Calculated properties

tetragonal CuYOS (#129) | LDA+U | volume per atom: 14 Å³/atom
tetragonal Y$_2$PSe (#141) | r²SCAN | mean Bader atomic volume of yttrium: 15.5 Å³ | mean Bader atomic volume of phosphorus: 31.4 Å³ | mean Bader atomic volume of selenium: 31.1 Å³
tetragonal CdHg$_3$S$_4$(110) surface (#121), Hg$_2$S$_2$ termination above HgCdS$_2$, from the bulk band edges | HSE06 | surface electron affinity: 5.5 eV
orthorhombic rubidium pentasulfide (Rb$_2$S$_5$) (#19) | HSE06 | ion-clamped dielectric constant: 3.71 | refr. index: 1.93 | birefringence Δn: 0.123 | sub-bandgap reflectance: 0.100 | electronic part of the polarisability (α$_{el}$): 22.0 Å³ per formula unit